DFT results

NaGe2N3 [Cmc21] was studied in DFT-r2SCAN, where its main Raman peak position equals 269 cm^-1, its strongest Raman peak area as % of total spectral area equals 32, its scattering efficiency of the strongest Raman line equals 130 ×10⁻⁹ per cm per sr, its sum of the scattering efficiencies of all Raman lines equals 390 ×10⁻⁹ per cm per sr and its directionally averaged high-frequency permittivity equals 4.67.

FeAl12 [Im-3] was studied in PBEsol+DMFT at 600 K with a fixed double counting, paramagnetic, where its paramagnetic DMFT band gap equals 0.0 eV, its ratio of the DMFT effective mass to the band mass equals 1.11, its coefficient of the T-linear electronic heat capacity per formula unit in DMFT equals 11.2 mJ/(mol K²), its DMFT instantaneous local magnetic moment equals 1.75 μB and its long-lived local magnetic moment (DMFT) equals 0.18 μB.